Simulation summary

CdHg<sub>5</sub>S<sub>2</sub>Se<sub>2</sub>Te<sub>2</sub> (space group No. 5) was studied in PBE0 (remark: doubtful: it includes the strain energy of another functional's geometry), where its E<sub>mix</sub> (ref. Cd<sub>3</sub>SSeTe and Hg<sub>3</sub>SSeTe, both Imm2) equals -4.258 meV/atom.